DFT results

Q: What does PBEsol give for RuCuAl4 (I422)?
A: The unit cell volume is 180.5 Å³, the number of atoms in the cell is 12 and the volume per atom is 15.04 Å³.

Q: What does PET-OMat-S (machine-learned potential) give for IrPt2NiAl4 (Fmm2)?
A: The unit cell volume (32 atoms) is 444.5 Å³.

Q: What does r2SCAN give for TaCuZn2 (P4mm)?
A: The unit cell volume is 56.80 Å³ and the number of formula units Z is 1.

Task: estimate the PET-OMat-S+D3(BJ) (machine-learned potential) result for HfZrPt2S8 (C2/m).
Answer: unit cell volume 472.5 Å³ and number of formula units Z 2